Computed values

- aragonite CaCO3 (Pnma), Y on Ca's site: HSE06 transition level (1+/1-) above Ev 4.40 eV, transition level (1+/1-) below Ec 1.82 eV
- CdAlSbS (R3m, no. 160), aluminum-site vacancy: HSE06 (remark: further charges may be stable) transition level (1+/1-) above Ev 0.37 eV, transition level (1+/1-) below Ec 0.68 eV, double acceptor level (1-/2-) above Ev 0.94 eV, double acceptor level (1-/2-) below Ec 0.10 eV
- Ba2LaSbO6 (R-3, no. 148), manganese substituting for antimony: r2SCAN with HSE06 band edges acceptor level (0/1-) above Ev 1.17 eV, acceptor level (0/1-) below Ec 4.68 eV, double acceptor level (1-/2-) above Ev 4.09 eV, double acceptor level (1-/2-) below Ec 1.76 eV, triple acceptor level (2-/3-) above Ev 4.59 eV, triple acceptor level (2-/3-) below Ec 1.26 eV
- SiN glass (atomic ratio Si:N = 42.9:57.1), yttrium substituting for silicon, mean across sites: HSE06 (remark: this method failed its lab check in oxides; a learned potential made the glass; the carrier often lies away from the defect) acceptor level (0/1-) above Ev 0.80 eV, acceptor level (0/1-) below Ec 3.41 eV
- BaNdGaO4 (barium neodymium gallium oxide) (P2_12_12_1, no. 19), gallium-site vacancy: r2SCAN with HSE06 band edges (remark: further charges may be stable; 4f levels left out) donor level (1+/0) above Ev 1.64 eV, donor level (1+/0) below Ec 3.84 eV, acceptor level (0/1-) above Ev 1.64 eV, acceptor level (0/1-) below Ec 3.84 eV, double acceptor level (1-/2-) above Ev 1.73 eV, double acceptor level (1-/2-) below Ec 3.75 eV
- calcium metavanadate (C2/m, no. 12), oxygen-site vacancy, Wyckoff position 4i (0.09, 0, 0.73): r2SCAN with HSE06 band edges (remark: further charges may be stable) double donor level (2+/1+) above Ev 2.24 eV, double donor level (2+/1+) below Ec 2.26 eV
- LiHo3Ge2O8F2 (C2/c, no. 15), oxygen-site vacancy, Wyckoff position 8f (0.23, 0.41, 0.67): r2SCAN with HSE06 band edges (remark: further charges may be stable; 4f levels left out) transition level (2+/0) above Ev 2.88 eV, transition level (2+/0) below Ec 3.30 eV
- SrGaAlS4 (P4/nbm), Mg on Ga's site: r2SCAN with HSE06 band edges (remark: further charges may be stable) acceptor level (0/1-) above Ev 0.81 eV, acceptor level (0/1-) below Ec 2.93 eV
- MgZn2(AsO4)2 (P21/c), O vacancy, site 4e at 0.28 0.64 0.46: HSE06 (remark: further charges may be stable) transition level (2+/0) above Ev 2.28 eV, transition level (2+/0) below Ec 2.61 eV
- C28H16Cu2FeN12 (P-1, no. 2), silicon substituting for nitrogen, Wyckoff position 2i (0.12, 0.09, 0.86): DD-RSH-CAM acceptor level (0/1-) above Ev 3.74 eV, acceptor level (0/1-) below Ec 1.40 eV
- Mg5CdS6 (magnesium cadmium sulfide) (C2/m, no. 12), native sulfur interstitial: HSE06 donor level (1+/0) above Ev 0.28 eV, donor level (1+/0) below Ec 2.79 eV
- Ga2Al2As2O9 (Pbam, no. 55), gallium-on-arsenic antisite: HSE06 (remark: further charges may be stable) acceptor level (0/1-) above Ev 3.46 eV, acceptor level (0/1-) below Ec 1.54 eV, double acceptor level (1-/2-) above Ev 4.23 eV, double acceptor level (1-/2-) below Ec 0.77 eV